Simulation summary

1. GeMg<sub>6</sub>O<sub>8</sub> (space group Fm-3m), (001)-plane biaxial strain: +1.6%, cell clamped out of plane: DFT-PBEsol computed minimum vertical band gap 4.010 eV